Computed values

formula	space group	theory	result
NaBSiS4	I-4, tetragonal	PET-OMAD-S (machine-learned potential)	volume of the conventional unit cell (14 atoms) 279.7 Å³; volume per atom 19.98 Å³
SnS2O8	C2/m, monoclinic	r2SCAN+rVV10	cell volume V 279.4 Å³; number of formula units Z 2